Calculated properties

formula, space group, case, functional, remark, result
tetragonal Ca2 Fr3 H7, #139, -, DFT (r2SCAN), -, hole effective mass in the ab plane 0.84 m_e; m_h* along c 16 m_e
trigonal Al6 As1 In2 Sb7, #156, "S dopant on a Sb site (S_Sb) (site 6 of 7), substituted fraction x = 1/28", r2SCAN+rVV10, "doubtful: the moment doesn't fit the electron count, so bands are partly filled on this k-mesh", calculated ε(lowest unoccupied) − ε(highest occupied) 0.000 eV
HfZrO4, P-1, -, DFT (r2SCAN), -, SOC-corrected cohesive energy 7.60 eV atom⁻¹
tetragonal Ag9 Cu1(110) surface, #83, 18.0-Å-thick slab, r2SCAN+D3(BJ)-ATM+SOC, doubtful, density of states N(E) averaged over approximately E_F ± 0.2 eV 0.268 states/eV per atom
cubic Cs3 Te4 V1, #198, -, r2SCAN+rVV10, -, volume 44.9 Å³ per atom
Fr3CoF6, P-1, -, r2SCAN+U, -, volume 22.0 Å³ per atom
cubic Co1 Ir1 Mg1 Ta1(100) surface, #216, terminated by half a plane of MgTa over CoIr, DFT (r2SCAN), -, outward shift δz of outer Mg atoms with respect to mid-slab 0.05 angstrom; outward shift δz of outer Ta atoms with respect to mid-slab -0.30 angstrom
monoclinic C14H8Mn2N2O10, #14, -, r2SCAN+rVV10, -, E_hull 167 meV atom⁻¹; cohesion energy 5.47 eV atom⁻¹; volumetric mass density 2.12 g cm⁻³